{"compound": "MgHfPtZn", "space_group": "P4/nmm", "method": "r2SCAN", "conventional cell volume [Å³]": 137.2, "number of formula units Z": 2}